DFT results

When the (010) surface of MgNb3O8 in Cm (ending in MgNb3O8 over MgNb3O8) is calculated with DFT-r2SCAN, the out-of-plane displacement of outer magnesium atoms (positive away from the slab centre) is -0.01 Å. When the (010) face of orthorhombic holmium tungsten boride HoWB$_4$ in Pbam (terminated by B over B and Ho) is calculated with DFT-r2SCAN, the out-of-plane displacement of outer boron atoms (positive away from the slab centre) is -0.15 Å. We ran r²SCAN+rVV10 on the (100) face of tetragonal dysprosium scandium antimonide DyScSb in P4/nmm (terminated by DyScSb over DyScSb) and found that its out-of-plane displacement of outer dysprosium atoms (positive away from the slab centre) is -0.03 Å, its out-of-plane displacement of outer scandium atoms (positive away from the slab centre) is 0.08 Å and its out-of-plane displacement of outer antimony atoms (positive away from the slab centre) is -0.01 Å. When the (110) surface of CrB-type YSi in Cmcm (ending in Y over Si) is calculated with DFT-r2SCAN, the out-of-plane displacement of outer yttrium atoms (positive away from the slab centre) is -0.18 Å.